Within r2SCAN+rVV10, tetragonal AgGaGeSe₄ (I4̄, tetragonal) is found to have a K_0 of 39 GPa.

BaMnGe (P4/nmm) was studied in r2SCAN, where its u_rms,∥c(Ba, 298 K) equals 0.113 Å, its rms displacement of Ba perpendicular to c at 298 K equals 0.102 Å, its u_rms,∥c(Mn, 298 K) equals 0.104 Å, its rms displacement of Mn perpendicular to c at 298 K equals 0.103 Å, its u_rms,∥c(Ge, 298 K) equals 0.115 Å and its rms displacement of Ge perpendicular to c at 298 K equals 0.091 Å.

Within r2SCAN, TiTaC2 (P4/mmm) is found to have an rms vibrational amplitude of titanium along a single axis at T = 298 K of 0.055 Å, an rms vibrational amplitude of tantalum along a single axis at T = 298 K of 0.050 Å and an rms vibrational amplitude of carbon along a single axis at T = 298 K of 0.058 Å.

Within HSE06 with spin–orbit coupling, electrons in Y2TeO6 (P212121) is found to have a Seebeck coefficient S at T = 600 K and doping concentration 1e+18 cm⁻³ of -514 μV/K, a Seebeck coefficient S at T = 600 K and doping concentration 1e+19 cm⁻³ of -318 μV/K and a Seebeck coefficient S at T = 600 K and doping concentration 1e+20 cm⁻³ of -140 μV/K.